V2O5 in P4122 by r2SCAN+U -> cell volume V 489.4 Å³, number of atoms in the cell 28, volume per atom 17.48 Å³
Rb$_2$NaInBi$_2$ in Ibam, no. 72 by r2SCAN+rVV10 -> cell volume V (Z = 4) 908.2 Å³
Ac$_4$Se$_3$SBr$_4$ in I$\bar{4}$2m, no. 121 by PET-OMat-S (machine-learned potential) -> cell volume V (24 atoms) 819.1 Å³
BAl$_2$N$_3$ in P3m1, no. 156 by r²SCAN -> cell volume V 53.79 Å³, number of formula units Z 1, volume per atom 8.966 Å³
Pb$_2$Cd$_2$S$_3$Se in Pmm2, no. 25 by r²SCAN -> cell volume V 249.5 Å³, number of atoms in the cell 8
Ag$_2$InGaSe$_2$Te$_2$ in C2, no. 5 by HSE06 -> cell volume V 472.8 Å³, number of atoms in the cell 16
SrCa$_2$O$_3$ in P$\bar{3}$m1, no. 164 by PBEsol -> cell volume V 88.10 Å³, number of formula units Z 1
Ti$_2$Mo$_2$Ru in R$\bar{3}$m, no. 166 by r²SCAN -> cell volume V (hexagonal axes, 15 atoms) 228.9 Å³
MgZnSn$_4$O$_{10}$ in Amm2, no. 38 by r²SCAN -> cell volume V 416.6 Å³, number of formula units Z 2, volume per atom 13.02 Å³
Ni$_2$AuSn$_2$ in P3m1, no. 156 by HSE06 -> cell volume V (5 atoms) 83.91 Å³
Sn3SiC6 in R3m by rev-vdW-DF2 -> cell volume V (hexagonal axes, 30 atoms) 399.6 Å³, volume per atom 13.32 Å³
Hf$_5$RuRh$_4$ in P4/mmm, no. 123 by PET-MAD-S 1.6 (machine-learned potential) -> cell volume V (Z = 1) 172.8 Å³
AgLi$_2$AsTe$_4$ in I$\bar{4}$2m, no. 121 by SG4 -> cell volume V (Z = 2) 464.4 Å³
Rb$_4$SeTe in R$\bar{3}$m, no. 166 by PBEsol -> cell volume V (hexagonal axes, 18 atoms) 823.5 Å³, volume per atom 45.75 Å³
Mg$_2$Ge$_3$O$_8$ in C2/m, no. 12 by HSE06 -> cell volume V 268.3 Å³, number of formula units Z 2, volume per atom 10.32 Å³
TlAgTe$_2$ in I$\bar{4}$m2, no. 119 by r²SCAN -> cell volume V (8 atoms) 263.4 Å³, volume per atom 32.93 Å³